Calculated properties

MgZnGa (P6₃mc, no. 186) was studied in r2SCAN, where its crystallographic density Dx equals 5.05 g/cm³, its formation energy ΔEcp relative to the most competing phases equals 36 meV per atom, its crystal binding energy relative to isolated atoms equals 2.13 eV atom⁻¹ and its electronic DOS g(EF) equals 0.31 per eV per atom.